Simulation summary

Within r²SCAN, LuO₃ (#63) (+2% (001) biaxial strain, out-of-plane dimension fixed) is found to have an avg. NN distance rNN of 1.763 Å, a smallest first-neighbour distance of lutetium of 2.198 Å and a distance from Lu to its farthest first-shell neighbor of 2.199 Å.
ZrNi₂Ir (#123) was studied in r²SCAN, where its plasma energy equals 4.11 eV, its √⟨v_F²⟩ equals 3.63 ×10⁵ m/s, its ρλ equals 12.7 ×10⁻¹⁶ Ω m², its minimum plasma frequency equals 3.87 eV, its largest principal value of ωp equals 4.54 eV and its ρ0λ along the best axis equals 9.06 ×10⁻¹⁶ Ω m².
Within r²SCAN+U, Rb₄Ni₃F₁₀ (#139) is found to have a maximum integrated spin magnetization within an atomic sphere of 1.75 Bohr magnetons.
Within r²SCAN, the TiSi₂/Si(001) contact, with interfacial Sr is found to have an interface energy of 1.41 J/m^2.
Within EV93, LaCuO₂ (#194) is found to have a ⟨ε∞⟩ of 4.651, a directionally averaged long-wavelength refractive index of 2.157 and a ne − no of -0.112.
Within r²SCAN, BaNbF₇ (#205) is found to have an average electron effective mass of 45.00 m0.
Within r²SCAN+rVV10 with HSE06 band edges, the P4₂/mnm RuO₂(101)/P2₁2₁2₁ BaSiO₃(001) interface (remark: this method failed a lab check: a barrier's change between two metals on one substrate) is found to have an n-type barrier height of 3.15 eV and a p-type barrier height of 3.31 eV.
In the lab, BaAl2O4 (P63) shows a band gap of 5.8 eV (approximate). BaAl₂O₄ (#182) was studied in GW (G₀W₀@r²SCAN), where its computed smallest direct band-gap energy Eg,dir equals 6.89 eV, its QP renormalization factor Z_VBM equals 0.79, its quasiparticle renormalization factor Z at the CBM equals 0.87, its computed band gap including spin-orbit coupling equals 6.73 eV and its computed direct band gap with SOC equals 6.88 eV.
Within r²SCAN+U, NiPdTeO₆ (#102) is found to have a net magnetization of 0.00 μB per atom.
Within r²SCAN+rVV10, a P4/mmm TiAl(110)/P4/mmm SrNb₄O₆(001) stack is found to have a work per unit area to separate the interface into two free surfaces of 2.38 J/m^2, a shortest interfacial contact distance of 1.93 Å and a work function of TiAl minus that of SrNb₄O₆ of 0.96 eV.
The (110) surface of Zr₂Nb₂Pt (#139) was studied in r²SCAN+rVV10, where its electron work function equals 4.16 eV.
Within r²SCAN+rVV10, Rb3CePu2Te6 (C2/m) is found to have a 5f-projected electron count per Pu site in the occupied bands of 5.3, an occupied Pu 5f band center relative to the valence band maximum of -1.01 eV, a 5s-projected electron count per Te site in the occupied bands of 1.7, an occupied Te 5s band center relative to the valence band maximum of -10.44 eV, a 5p-projected electron count per Te site in the occupied bands of 4.7 and an occupied Te 5p band center relative to the valence band maximum of -2.08 eV.